First-principles data

Q: What does HSE06 give for Mg substituting for In (MgIn) in orthorhombic lanthanum indate?
A: The transition level above valence band (+1/-1) is 0.65 eV and the transition level below conduction band (+1/-1) is 3.65 eV.

Q: What does DD-RSH-CAM give for B substituting for Sn (BSn) in rutile tin dioxide in #136?
A: The transition level above valence band (+3/+2) is 1.58 eV, the transition level below conduction band (+3/+2) is 2.57 eV, the transition level above valence band (+2/0) is 2.09 eV, the transition level below conduction band (+2/0) is 2.06 eV, the transition level above valence band (0/-1) is 2.75 eV and the transition level below conduction band (0/-1) is 1.40 eV.